| Compound | Symmetry | Functional | Result |
|---|---|---|---|
| V4C2SnPb | P-6m2, hexagonal | DFT (r2SCAN) | volume of the conventional unit cell 111.1 Å³; number of formula units Z 1 |
| SrOs2Al2B | P4/mmm, tetragonal | DFT (r2SCAN) | unit-cell volume (Z = 1) 102.5 Å³ |
| Cu2PbSTeSe | P21 | DFT-LDA | volume of the conventional unit cell (12 atoms) 284.7 Å³ |
| SrZn2InGe | I4mm, tetragonal | DFT (PBEsol) | unit-cell volume (10 atoms) 214.3 Å³; volume per atom 21.43 Å³ |